When mobile electrons in Sr3AlSb3 in Cmce is calculated with r2SCAN+SOC (remark: The undoped crystal's own electrons and holes change the coefficient by 10 μV/K or more up to 10¹⁹ per cm³ at 900 K, and the second set's often at heavier doping and lower temperature too. Those values hang on the gap, and on giving electrons and holes the same relaxation time. r2SCAN usually makes a gap too narrow. HSE06 gives these bands a gap of 0.83 eV), the (S²σ/τ)_max at T = 600 K is 14 ×10¹⁰ W/(m K² s) and the (S²σ/τ)_max at T = 900 K is 22 ×10¹⁰ W/(m K² s).